Calculated properties

AgInTeSe [Cc, No. 9] by r²SCAN+rVV10 -> hole effective mass at 14° from the c* axis 0.30 m₀, b-axis hole mass mh,b 0.68 m₀, m* of holes at 14° from the a-axis 0.72 m₀
LaAuS2 (lanthanum gold sulfide) [Pc, No. 7] by r²SCAN+rVV10 -> hole eff. mass (11° from [10−1]) 0.69 m₀, b-axis hole mass mh,b 1.3 m₀, hole effective mass at 21° from the c* axis 1.9 m₀
MgFeCrO4 (magnesium iron chromium oxide) [Imma, No. 74] by r²SCAN+U -> c-axis hole effective mass 1.8 m₀, b-axis hole mass mh,b 2.0 m₀, m*h,a 2.1 m₀
KLiOsBr6 [P-31c] by r²SCAN+rVV10 -> hole eff. mass (ab plane) 7.2 m₀, c-axis hole effective mass 6.7 m₀
Sr2MgBiSb (strontium magnesium bismuth antimonide) [Cmc2_1, No. 36] by r²SCAN+rVV10 -> m*h,a 0.56 m₀, c-axis hole effective mass 0.64 m₀, b-axis hole mass mh,b 0.78 m₀
KCu2InCl6 (potassium copper indium chloride) [R-3, No. 148] by r²SCAN+rVV10 -> hole eff. mass (ab plane) 5.1 m₀
KRhF6 [R-3m] by r2SCAN meta-GGA -> c-axis hole effective mass 32 m₀
K2TlAsF6 [P1, No. 1] by r2SCAN meta-GGA -> hole eff. mass (8° from c) 1.3 m₀, m* of holes at 7° from the a-axis 1.5 m₀, hole effective mass at 10° from the normal to the ac plane 5.2 m₀
C7H8N4S [P2_1, No. 4] by r²SCAN+rVV10 -> b-axis hole mass mh,b 2.7 m₀, m*h,a 2.9 m₀
C11H9N5O8 [Cc] by r²SCAN+rVV10 -> m*h,a 11 m₀, b-axis hole mass mh,b 12 m₀
C13H21Cl2Ir [P-1, No. 2] by r²SCAN+rVV10 -> hole eff. mass (13° from [01−1]) 22 m₀, hole eff. mass (17° from [1−1−1]) 35 m₀, effective mass of holes at 23° to the bc-plane normal 48 m₀
LuSb2O4I [P4/mmm, No. 123] by r2SCAN meta-GGA -> hole eff. mass (ab plane) 0.42 m₀
Sr2BiAuO6 (strontium bismuth gold oxide) [C2/m, No. 12] by r2SCAN meta-GGA -> b-axis hole mass mh,b 1.8 m₀, c-axis hole effective mass 3.2 m₀
TmMo2SbO9 [C2/c] by r2SCAN meta-GGA -> m* of holes at 7° from the a-axis 6.8 m₀, hole effective mass at 7° from the c* axis 19 m₀
rorisite (CaClF) [P4/nmm, No. 129] by r2SCAN meta-GGA -> hole eff. mass (ab plane) 7.7 m₀, c-axis hole effective mass 7.8 m₀
CoSc2SnO6 [R3] by r²SCAN+U -> c-axis hole effective mass 28 m₀
NiSe3O9 [Cc, No. 9] by r²SCAN+U -> b-axis hole mass mh,b 5.1 m₀, hole effective mass at 6° from the c* axis 8.2 m₀, m* of holes at 6° from the a-axis 29 m₀
Bi2B8O15 [P21] by r2SCAN meta-GGA -> effective mass of holes at 2° to the bc-plane normal 0.82 m₀, hole eff. mass (2° from c) 4.2 m₀
NiGeS3 [C2/m, No. 12] by r²SCAN+rVV10 -> hole eff. mass (6° from [10−1]) 1.4 m₀, b-axis hole mass mh,b 3.1 m₀, hole effective mass at 22° from the c* axis 3.8 m₀
C6H16FeN2O6P2 [P-1, No. 2] by r²SCAN+rVV10 -> m* of holes at 7° from the a-axis 13 m₀, hole effective mass at 14° from the normal to the ac plane 28 m₀
Ca2CoF6 (calcium cobalt fluoride) [P2_1/c, No. 14] by r²SCAN+U -> hole eff. mass (7° from c) 43 m₀
C24H40CoN2Si2 [P-1, No. 2] by r²SCAN+rVV10 -> hole eff. mass (12° from [101]) 19 m₀
h-BN by r²SCAN+rVV10 -> hole eff. mass (ab plane) 1.3 m₀, c-axis hole effective mass 4.7 m₀
Rb5AuO2Se [P4/mmm, No. 123] by r²SCAN+rVV10 -> hole eff. mass (ab plane) 2.0 m₀, c-axis hole effective mass 10 m₀
Cs2RuO4 [Pnma] by r2SCAN meta-GGA -> m*h,a 47 m₀
Ca2PbFeCl8 (calcium lead iron chloride) [P2/m, No. 10] by r²SCAN+U+rVV10 -> c-axis hole effective mass 11 m₀
C4H3NO3 [P2_1/c, No. 14] by r²SCAN+rVV10 -> m* of holes at 4° from the a-axis 2.0 m₀, hole effective mass at 4° from the c* axis 4.7 m₀, b-axis hole mass mh,b 8.3 m₀
YO [P-3m1] by r²SCAN+rVV10 -> hole eff. mass (ab plane) 4.0 m₀, c-axis hole effective mass 0.99 m₀
Pb3CuO4 [Cmcm] by r²SCAN+rVV10 -> m*h,a 0.38 m₀, c-axis hole effective mass 2.1 m₀
KPdAsS4 [I4/mcm] by r²SCAN+rVV10 -> hole eff. mass (ab plane) 2.6 m₀, c-axis hole effective mass 1.5 m₀
Sr2SiSe4 [Pnma, No. 62] by r²SCAN+rVV10 -> b-axis hole mass mh,b 1.1 m₀, c-axis hole effective mass 1.1 m₀, m*h,a 5.6 m₀
La2Zn2SbAsO2 [P4mm, No. 99] by r2SCAN meta-GGA -> hole eff. mass (ab plane) 0.26 m₀, c-axis hole effective mass 2.1 m₀